Calculated properties

Ga₃Si₂Sr₂ (C2/m) by r2SCAN => field gradient Vzz (Sr) -1.14 ×10²¹ V/m², field gradient's asymmetry (Sr) 0.51, quadrupole coupling size (Sr) 8.43 MHz, highest NQR line (Sr) 1.37 MHz, field gradient Vzz (Si) 1.51 ×10²¹ V/m², field gradient's asymmetry (Si) 0.08
MnSe₄Zn₃ (P4̄3m) by r2SCAN => field gradient Vzz (Zn) -0.71 ×10²¹ V/m², field gradient's asymmetry (Zn) 0.00, quadrupole coupling size (Zn) 2.10 MHz, highest NQR line (Zn) 0.629 MHz, field gradient Vzz (Mn) 0.029 ×10²¹ V/m², field gradient's asymmetry (Mn) 0.00
BaYPuO6 (P-31c) by r2SCAN+U => field gradient Vzz (Ba) -2.57 ×10²¹ V/m², field gradient's asymmetry (Ba) 0.00, quadrupole coupling size (Ba) 14.7 MHz, highest NQR line (Ba) 7.34 MHz, field gradient Vzz (Y) 7.64 ×10²¹ V/m², field gradient's asymmetry (Y) 0.00
Al₈Cu₄Sr (I4/mmm) by r2SCAN => field gradient Vzz (Sr) 0.76 ×10²¹ V/m², field gradient's asymmetry (Sr) 0.00, quadrupole coupling size (Sr) 5.60 MHz, highest NQR line (Sr) 0.933 MHz, field gradient Vzz (Cu) -2.08 ×10²¹ V/m², field gradient's asymmetry (Cu) 0.70
FeMg₇O₁₆Si₄ (P1̄) by r2SCAN+U => field gradient Vzz (Fe) 18.8 ×10²¹ V/m², field gradient's asymmetry (Fe) 0.21
Sc3PdAl12 (P4/mmm) by r2SCAN => field gradient Vzz (Pd) 2.37 ×10²¹ V/m², field gradient's asymmetry (Pd) 0.00, quadrupole coupling size (Pd) 37.9 MHz, highest NQR line (Pd) 11.4 MHz
inverse spinel Ga₂NiO₄ (Imma) by r2SCAN+U => field gradient Vzz (Ni) 5.82 ×10²¹ V/m², field gradient's asymmetry (Ni) 0.06, quadrupole coupling size (Ni) 22.8 MHz, highest NQR line (Ni) 11.4 MHz
BiO₆PdSb (P312) by r2SCAN => field gradient Vzz (Bi) -12.8 ×10²¹ V/m², field gradient's asymmetry (Bi) 0.00, quadrupole coupling size (Bi) 130 MHz, highest NQR line (Bi) 21.7 MHz, field gradient Vzz (Sb) 5.87 ×10²¹ V/m², field gradient's asymmetry (Sb) 0.00
BiFeO₆Sr₂ (Fm3̄m) by r2SCAN+U => field gradient Vzz (Sr) -0.126 ×10²¹ V/m², field gradient's asymmetry (Sr) 0.00, quadrupole coupling size (Sr) 0.926 MHz, highest NQR line (Sr) 0.154 MHz, field gradient Vzz (Fe) 0.073 ×10²¹ V/m², field gradient's asymmetry (Fe) 0.00
K3LaF7 (Cm) by r2SCAN => field gradient Vzz (La) 6.72 ×10²¹ V/m², field gradient's asymmetry (La) 0.39, quadrupole coupling size (La) 33.5 MHz, highest NQR line (La) 7.06 MHz
Sc2CoAl4Si2 (I4/mmm) by r2SCAN => field gradient Vzz (Sc) -0.41 ×10²¹ V/m², field gradient's asymmetry (Sc) 0.00, quadrupole coupling size (Sc) 2.16 MHz, highest NQR line (Sc) 0.462 MHz, field gradient Vzz (Co) 3.04 ×10²¹ V/m², field gradient's asymmetry (Co) 0.00
TaV2Pd8 (C2/m) by r2SCAN => field gradient Vzz (Ta) 4.79 ×10²¹ V/m², field gradient's asymmetry (Ta) 0.99, quadrupole coupling size (Ta) 367 MHz, highest NQR line (Ta) 70.4 MHz, field gradient Vzz (V) -0.78 ×10²¹ V/m², field gradient's asymmetry (V) 0.88
Ca₃O₆Ru (P2₁/c) by r2SCAN => field gradient Vzz (Ru) -7.29 ×10²¹ V/m², field gradient's asymmetry (Ru) 0.32, quadrupole coupling size (Ru) 81.1 MHz, highest NQR line (Ru) 23.9 MHz
BaSr3Cu4 (P3m1) by r2SCAN+rVV10 => field gradient Vzz (Ba) -7.17 ×10²¹ V/m², field gradient's asymmetry (Ba) 0.00, quadrupole coupling size (Ba) 40.9 MHz, highest NQR line (Ba) 20.5 MHz
Ca3VI8 (R-3m) by r2SCAN+U+rVV10 => field gradient Vzz (Ca) 0.63 ×10²¹ V/m², field gradient's asymmetry (Ca) 0.04, quadrupole coupling size (Ca) 0.625 MHz, highest NQR line (Ca) 0.134 MHz, field gradient Vzz (V) -0.24 ×10²¹ V/m², field gradient's asymmetry (V) 0.02
Cl₅CoKPb (C2/c) by r2SCAN+U+rVV10 => field gradient Vzz (K) 2.09 ×10²¹ V/m², field gradient's asymmetry (K) 0.48, quadrupole coupling size (K) 3.04 MHz, highest NQR line (K) 1.58 MHz, field gradient Vzz (Pb) -20.0 ×10²¹ V/m², field gradient's asymmetry (Pb) 0.26
GeIr₂LaSn (P4/nmm) by r2SCAN => field gradient Vzz (La) 1.15 ×10²¹ V/m², field gradient's asymmetry (La) 0.00, quadrupole coupling size (La) 5.74 MHz, highest NQR line (La) 1.23 MHz, field gradient Vzz (Sn) -6.47 ×10²¹ V/m², field gradient's asymmetry (Sn) 0.00
BaMg₂Sr (P4/mmm) by r2SCAN => field gradient Vzz (Ba) -1.76 ×10²¹ V/m², field gradient's asymmetry (Ba) 0.00, quadrupole coupling size (Ba) 10.0 MHz, highest NQR line (Ba) 5.02 MHz, field gradient Vzz (Sr) 1.08 ×10²¹ V/m², field gradient's asymmetry (Sr) 0.00
CaLaRu₂Si₄ (Pm) by r2SCAN => field gradient Vzz (Ca) -0.27 ×10²¹ V/m², field gradient's asymmetry (Ca) 0.52, quadrupole coupling size (Ca) 0.270 MHz, highest NQR line (Ca) 0.056 MHz, field gradient Vzz (La) 1.42 ×10²¹ V/m², field gradient's asymmetry (La) 0.65
pyrochlore Eu₂O₇Ru₂ by r2SCAN => field gradient Vzz (Ru) -14.3 ×10²¹ V/m², field gradient's asymmetry (Ru) 0.26, quadrupole coupling size (Ru) 159 MHz, highest NQR line (Ru) 47.1 MHz
Br₆Cd₂Ge (P3̄1m) by r2SCAN+rVV10 => field gradient Vzz (Br) -3.51 ×10²¹ V/m², field gradient's asymmetry (Br) 0.02, quadrupole coupling size (Br) 26.2 MHz, highest NQR line (Br) 13.1 MHz
Co₂NiSe₆ (C2/m) by r2SCAN+rVV10 => field gradient Vzz (Ni) 1.44 ×10²¹ V/m², field gradient's asymmetry (Ni) 0.06, quadrupole coupling size (Ni) 5.66 MHz, highest NQR line (Ni) 2.83 MHz, field gradient Vzz (Co) 3.27 ×10²¹ V/m², field gradient's asymmetry (Co) 0.02
Al₂As₂KNaO₉ (Pnma) by r2SCAN => field gradient Vzz (K) -2.93 ×10²¹ V/m², field gradient's asymmetry (K) 0.14, quadrupole coupling size (K) 4.27 MHz, highest NQR line (K) 2.14 MHz, field gradient Vzz (Na) -1.22 ×10²¹ V/m², field gradient's asymmetry (Na) 0.28
OsP₂RuSr (I4̄m2) by r2SCAN => field gradient Vzz (Sr) -4.79 ×10²¹ V/m², field gradient's asymmetry (Sr) 0.00, quadrupole coupling size (Sr) 35.4 MHz, highest NQR line (Sr) 5.89 MHz, field gradient Vzz (Ru) 6.75 ×10²¹ V/m², field gradient's asymmetry (Ru) 0.00
Al₃Nb₁₂Sb (Pmmm) by r2SCAN => field gradient Vzz (Sb) 2.19 ×10²¹ V/m², field gradient's asymmetry (Sb) 0.07, quadrupole coupling size (Sb) 28.7 MHz, highest NQR line (Sb) 8.61 MHz
GdINa₂O₆ (P2₁/c) by r2SCAN => field gradient Vzz (Na) -0.69 ×10²¹ V/m², field gradient's asymmetry (Na) 0.06, quadrupole coupling size (Na) 1.73 MHz, highest NQR line (Na) 0.864 MHz, field gradient Vzz (Gd) 4.53 ×10²¹ V/m², field gradient's asymmetry (Gd) 0.95
C24H32N6O2S4 (P-1) by r2SCAN+rVV10 => field gradient Vzz (O) -13.0 ×10²¹ V/m², field gradient's asymmetry (O) 0.50, quadrupole coupling size (O) 8.04 MHz, highest NQR line (O) 2.31 MHz
Sb₃ScTe₆ (R3̄m) by r2SCAN+rVV10 => field gradient Vzz (Sc) -0.35 ×10²¹ V/m², field gradient's asymmetry (Sc) 0.00, quadrupole coupling size (Sc) 1.84 MHz, highest NQR line (Sc) 0.393 MHz, field gradient Vzz (Sb) -2.68 ×10²¹ V/m², field gradient's asymmetry (Sb) 0.86
La6Bi3As2Te (C2/m) by r2SCAN+rVV10 => field gradient Vzz (As) -1.01 ×10²¹ V/m², field gradient's asymmetry (As) 0.23, quadrupole coupling size (As) 7.58 MHz, highest NQR line (As) 3.82 MHz, field gradient Vzz (Te) -2.43 ×10²¹ V/m², field gradient's asymmetry (Te) 0.29
Al₆Cu₄Sr (P6̄m2) by r2SCAN => field gradient Vzz (Sr) -3.45 ×10²¹ V/m², field gradient's asymmetry (Sr) 0.00, quadrupole coupling size (Sr) 25.5 MHz, highest NQR line (Sr) 4.25 MHz
Ga₇Rb (R3̄m) by r2SCAN => field gradient Vzz (Rb) -2.04 ×10²¹ V/m², field gradient's asymmetry (Rb) 0.00, quadrupole coupling size (Rb) 6.60 MHz, highest NQR line (Rb) 3.30 MHz
Ge₂Rh₄Zn (P4/mmm) by r2SCAN => field gradient Vzz (Rh) 0.90 ×10²¹ V/m², field gradient's asymmetry (Rh) 0.22, field gradient Vzz (Zn) 0.42 ×10²¹ V/m², field gradient's asymmetry (Zn) 0.00, quadrupole coupling size (Zn) 1.22 MHz, highest NQR line (Zn) 0.367 MHz